DFT results

- BiTl₃Te₂ (space group I4/mmm): r²SCAN+rVV10 magnetic moment 0.00 μB/formula unit
- Li2Tl3NpF9 (space group P-3m1): r²SCAN magnetic moment 3.0 μB/formula unit
- CuFr₂O₂ (space group I4/mmm): r²SCAN+rVV10 magnetic moment 1.0 μB/formula unit
- TiNb3O6 (space group R-3): r²SCAN+U magnetic moment 0.00 μB/formula unit
- AlTiRu (space group I4mm): DFT-LDA magnetic moment 0.00 μB/formula unit
- HfSc₂CdSr₂Ba₂O₈Te₂ (space group I4̄m2): r²SCAN magnetic moment 0.00 μB/formula unit
- Cu₄K₃Se₄ (space group Amm2): r²SCAN+rVV10 magnetic moment 0.00 μB/formula unit
- Zn₄SeS₃ (space group R3m): HSE magnetic moment 0.00 μB/formula unit